Simulation summary

CdMn5Se6 (C2/m, No. 12) was studied in DFT (PBE) (remark: not the ground state), where its volume of the conventional unit cell (Z = 2) equals 488.3 Å³ and its volume per atom equals 20.35 Å³.

Ba2ZrSnO6 (R-3) was studied in DFT (PBEsol), where its unit cell volume (hexagonal axes, 30 atoms) equals 428.3 Å³.

In3GaSb2As2 (Cm, No. 8) was studied in SCAN+rVV10, where its volume of the conventional unit cell (16 atoms) equals 473.2 Å³.

TaW3 (Immm, No. 71) was studied in r2SCAN meta-GGA, where its unit cell volume (Z = 2) equals 130.6 Å³.

Within DFT (PBEsol), Au3Zn (I4/mmm, No. 139) is found to have a cell volume (8 atoms) of 130.1 Å³ and a volume per atom of 16.27 Å³.

Ni2TiAl (Fm-3m) was studied in r2SCAN meta-GGA, where its cell volume V (Z = 4) equals 199.8 Å³.

Within HSEsol, Be2Ge2Sb3P (C2, No. 5) is found to have a unit-cell volume of 359.7 Å³ and a number of formula units Z of 2.

BaBeSiO4 (Cm, No. 8) was studied in r2SCAN meta-GGA, where its conventional cell volume (14 atoms) equals 191.3 Å³ and its volume per atom equals 13.66 Å³.